zinc-blende aluminum nitride
functional: PBEsol, with the gap widened to HSE06's
electronic permittivity with the gap widened to HSE06's: 4.1
static permittivity with the gap widened to HSE06's: 7.6